Calculated properties

Crystal	Symmetry	System	Functional	Remark	Result
BaHBrCl	Pm	under biaxial strain of -1% in the (001) plane	DFT-PBEsol	-	lowest zone-centre optic mode frequency (negative when imaginary) 45.45 cm^-1; mean high-frequency relative permittivity 3.346; polarization-averaged long-wavelength refractive index 1.829
GaAs0.5625P0.4375/GaAs0.75P0.25 on GaAs(110)	-	-	HSE06 + SOC	-	CBO (GaAs0.75P0.25 − GaAs0.5625P0.4375) -0.057 eV; VBO (GaAs0.5625P0.4375 − GaAs0.75P0.25) -0.066 eV; calculated band gap of GaAs0.5625P0.4375 1.591 eV; calculated band gap of GaAs0.75P0.25 1.468 eV
C16H32CoN6O14	P-1	-	r2SCAN+rVV10	-	electron density-of-states effective mass 12 m_e; conduction band effective density of states Nc at 300 K 1.1e+21 per cm³; CB1–CB2 separation within the CBM spin channel 0.47 eV; separation between Ec↑ and Ec↓ 0.49 eV; hole density-of-states effective mass 13 m_e; effective DOS Nv (T = 300 K) 1.1e+21 per cm³
Ce5YN6	C2/m	-	DFT-r2SCAN	-	DOS(EF) 0.87 per eV per atom
AuCu3 on H-terminated diamond(111)	-	-	r2SCAN with HSE06 band edges	this method failed its lab check	barrier height ΦBn 4.78 eV; barrier height ΦBp 0.51 eV
K2AgPbBr5	Cmc21	-	r2SCAN+rVV10	-	nearest-neighbour bond length d(Ag–Br) 2.59 angstrom; nearest-neighbour bond length d(Pb–Br) 2.99 angstrom; nearest-neighbour bond length d(K–Br) 3.25 angstrom
MnCo2Ga3	P4/mmm	-	DFT-r2SCAN	-	magnetization μ_0M (r2SCAN) 0.00 T
Cu3SiS4	Pmn21	-	DFT-r2SCAN	-	real part of the relative permittivity at 633 nm 4.6; imaginary part of the dielectric function at 633 nm 0.61
LaNiGeN	P4/nmm	(100) surface, 5.7 Å film	DFT-r2SCAN	-	work function 2.94 eV
C6H6Cl2CuN4	P-1	-	DFT-HSE06	-	maximum absolute local magnetic moment on Cu (atomic-sphere integration) 0.68 Bohr magnetons
La6CoRh2Au	R3	-	DFT-r2SCAN	-	cell volume per atom 29.7 Å^3/atom
LaNiIn4	Cmcm	(112) surface	DFT-r2SCAN	-	non-dissociative N2 adsorption energy with the r2SCAN functional -0.85 eV